La3Au5 in Fdd2
functional: DFT-r2SCAN
La 5d PDOS per atom integrated over occupied states: 2.2
centre of gravity of the occupied La 5d states with respect to the Fermi energy: -2.71 eV
La 4f PDOS per atom integrated over occupied states: 0.2
centre of gravity of the occupied La 4f states with respect to the Fermi energy: -2.53 eV
Au 5d PDOS per atom integrated over occupied states: 9.6
centre of gravity of the occupied Au 5d states with respect to the Fermi energy: -4.93 eV

Mn3Ta2O8 in I41/a
functional: r²SCAN+U
Mn 3d PDOS per atom integrated over occupied states: 5.2
occupied Mn 3d band center relative to the valence band maximum: -2.50 eV
Ta 5d PDOS per atom integrated over occupied states: 2.3
occupied Ta 5d band center relative to the valence band maximum: -5.04 eV
O 2p PDOS per atom integrated over occupied states: 5.0
occupied O 2p band center relative to the valence band maximum: -3.70 eV

HfTiMoZn in P4mm
functional: DFT-r2SCAN
Zn 3d PDOS per atom integrated over occupied states: 9.9
centre of gravity of the occupied Zn 3d states with respect to the Fermi energy: -7.17 eV

Sm2Fe3Si5 in P4/mnc
functional: DFT-r2SCAN
Sm 5d PDOS per atom integrated over occupied states: 2.5
centre of gravity of the occupied Sm 5d states with respect to the Fermi energy: -2.97 eV
Fe 3d PDOS per atom integrated over occupied states: 7.1
centre of gravity of the occupied Fe 3d states with respect to the Fermi energy: -1.89 eV
Si 3p PDOS per atom integrated over occupied states: 2.8
centre of gravity of the occupied Si 3p states with respect to the Fermi energy: -3.82 eV

MgPtAg2 in P4/mmm
functional: DFT-r2SCAN
Pt 5d PDOS per atom integrated over occupied states: 9.4
centre of gravity of the occupied Pt 5d states with respect to the Fermi energy: -2.85 eV
Ag 4d PDOS per atom integrated over occupied states: 9.8
centre of gravity of the occupied Ag 4d states with respect to the Fermi energy: -5.15 eV

GeSi2As3 in C2/m
functional: r²SCAN+rVV10
Ge 4s PDOS per atom integrated over occupied states: 1.3
occupied Ge 4s band center relative to the valence band maximum: -9.29 eV
Ge 4p PDOS per atom integrated over occupied states: 2.5
Si 3p PDOS per atom integrated over occupied states: 2.5
As 4s PDOS per atom integrated over occupied states: 1.7
occupied As 4s band center relative to the valence band maximum: -10.67 eV

Cs2CeI4Cl2 in C2/m
functional: r²SCAN+rVV10
Cs 5p PDOS per atom integrated over occupied states: 6.0
occupied Cs 5p band center relative to the valence band maximum: -7.11 eV
Ce 5d PDOS per atom integrated over occupied states: 2.1
Ce 4f PDOS per atom integrated over occupied states: 1.0
occupied Ce 4f band center relative to the valence band maximum: -0.90 eV
I 5p PDOS per atom integrated over occupied states: 5.4

Hf2Rh3Sn2 in R3m
functional: DFT-r2SCAN
Hf 5d PDOS per atom integrated over occupied states: 2.9
centre of gravity of the occupied Hf 5d states with respect to the Fermi energy: -3.13 eV
Rh 4d PDOS per atom integrated over occupied states: 8.4
centre of gravity of the occupied Rh 4d states with respect to the Fermi energy: -3.33 eV
Sn 5s PDOS per atom integrated over occupied states: 1.3
centre of gravity of the occupied Sn 5s states with respect to the Fermi energy: -8.67 eV

C13H14N2O3S in P-1
functional: r²SCAN+rVV10
C 2p PDOS per atom integrated over occupied states: 2.7
occupied C 2p band center relative to the valence band maximum: -5.06 eV
H 1s PDOS per atom integrated over occupied states: 0.7
occupied H 1s band center relative to the valence band maximum: -5.84 eV
O 2p PDOS per atom integrated over occupied states: 4.4
occupied O 2p band center relative to the valence band maximum: -3.94 eV

TlSr2PuBr8 in P2/m
functional: r²SCAN+U
Tl 6s PDOS per atom integrated over occupied states: 2.0
occupied Tl 6s band center relative to the valence band maximum: -3.36 eV
Tl 6p PDOS per atom integrated over occupied states: 0.8
Pu 6d PDOS per atom integrated over occupied states: 1.8
Pu 5f PDOS per atom integrated over occupied states: 5.2
occupied Pu 5f band center relative to the valence band maximum: -0.79 eV

RbInSiTe4 in P21/m
functional: r²SCAN+rVV10
Rb 4p PDOS per atom integrated over occupied states: 6.0
occupied Rb 4p band center relative to the valence band maximum: -11.72 eV
In 5s PDOS per atom integrated over occupied states: 1.1
occupied In 5s band center relative to the valence band maximum: -6.07 eV
In 5p PDOS per atom integrated over occupied states: 1.7
Si 3p PDOS per atom integrated over occupied states: 2.5

Gd3Ni6Ga2 in Im-3m
functional: DFT-r2SCAN
Gd 5d PDOS per atom integrated over occupied states: 2.3
centre of gravity of the occupied Gd 5d states with respect to the Fermi energy: -2.54 eV
Gd 4f PDOS per atom integrated over occupied states: 7.1
centre of gravity of the occupied Gd 4f states with respect to the Fermi energy: -5.02 eV
Ni 3d PDOS per atom integrated over occupied states: 8.9
centre of gravity of the occupied Ni 3d states with respect to the Fermi energy: -1.98 eV

ordered Rb0.5K0.5Au2As in I-4
functional: r²SCAN+rVV10
As 4s PDOS per atom integrated over occupied states: 1.7
occupied As 4s band center relative to the valence band maximum: -11.59 eV
As 4p PDOS per atom integrated over occupied states: 4.1
occupied As 4p band center relative to the valence band maximum: -3.23 eV

Bi12SbO20 in I23
functional: DFT-r2SCAN
Sb 5p PDOS per atom integrated over occupied states: 1.2
centre of gravity of the occupied Sb 5p states with respect to the Fermi energy: -7.29 eV
O 2p PDOS per atom integrated over occupied states: 4.8
centre of gravity of the occupied O 2p states with respect to the Fermi energy: -5.34 eV

ZrPdZnAl in F-43m
functional: DFT-r2SCAN
Zr 4d PDOS per atom integrated over occupied states: 3.4
centre of gravity of the occupied Zr 4d states with respect to the Fermi energy: -2.94 eV
Pd 4d PDOS per atom integrated over occupied states: 9.2
centre of gravity of the occupied Pd 4d states with respect to the Fermi energy: -4.18 eV
Zn 3d PDOS per atom integrated over occupied states: 9.9
centre of gravity of the occupied Zn 3d states with respect to the Fermi energy: -8.15 eV

C10H16ClCuN4S2 in C2/c
functional: r²SCAN+rVV10
C 2p PDOS per atom integrated over occupied states: 2.8
occupied C 2p band center relative to the valence band maximum: -6.42 eV
S 3p PDOS per atom integrated over occupied states: 4.5
occupied S 3p band center relative to the valence band maximum: -2.87 eV
Cl 3p PDOS per atom integrated over occupied states: 5.7
occupied Cl 3p band center relative to the valence band maximum: -2.64 eV